Dy₁₂Mn₅C₁₅ (P-62m); DFT-r2SCAN; product of resistivity and electron mean free path along the least favourable axis: 67.6 ×10⁻¹⁶ Ω m²; current spin polarization: -28 %
La₅Tl₃ (I4/mcm); DFT-r2SCAN; product of resistivity and electron mean free path along the least favourable axis: 54.4 ×10⁻¹⁶ Ω m²; current spin polarization: 13 %
Sc₃Ag₄Ge₂ (P-62m); DFT-r2SCAN; product of resistivity and electron mean free path along the least favourable axis: 26.6 ×10⁻¹⁶ Ω m²
La2RhGa4Sn2 (I4/mmm); DFT-r2SCAN; product of resistivity and electron mean free path along the least favourable axis: 20.5 ×10⁻¹⁶ Ω m²
Sc₃Ir₄Zn (R-3m); DFT-r2SCAN; product of resistivity and electron mean free path along the least favourable axis: 12.2 ×10⁻¹⁶ Ω m²
Ca₂Pd₄Al₃ (Cmce); DFT-r2SCAN; product of resistivity and electron mean free path along the least favourable axis: 22.2 ×10⁻¹⁶ Ω m²
V₈Sn (I4/mmm); DFT-r2SCAN; product of resistivity and electron mean free path along the least favourable axis: 27.1 ×10⁻¹⁶ Ω m²
NiPt₃Ag₂ (P-3m1); DFT-r2SCAN; product of resistivity and electron mean free path along the least favourable axis: 13.6 ×10⁻¹⁶ Ω m²; current spin polarization: 8 %